Calculated properties

Compound, Symmetry, Functional, Remark, Result
MnSi/GaN(10-10) interface, -, r2SCAN with HSE06 band edges, this method failed its lab check, electron barrier 0.93 eV; hole barrier 2.23 eV
Bi3Se4, "C2/m, No. 12", r2SCAN+rVV10, -, mean Bader basin volume (Bi) 25.7 Å³; mean Bader basin volume (Se) 34.5 Å³